First-principles data

r2SCAN+rVV10 with HSE06 band edges predicts that WS2 on ZrS3 has a conduction band discontinuity ΔE_c (positive if higher in the top layer) of 0.775 eV. r2SCAN+rVV10 with HSE06 band edges gives the 2D heterostructure tin diselenide/platinum ditelluride (remark: unreliable, as it has next to no gap) a conduction band discontinuity ΔE_c (positive if higher in the top layer) of -0.758 eV. r2SCAN+rVV10 with HSE06 band edges gives ZrSe2 on Mo0.25W0.75S2 a conduction band discontinuity ΔE_c (positive if higher in the top layer) of -0.989 eV. r2SCAN+rVV10 with HSE06 band edges gives the 2D heterostructure gallium telluride/tin disulfide a conduction band discontinuity ΔE_c (positive if higher in the top layer) of 1.361 eV.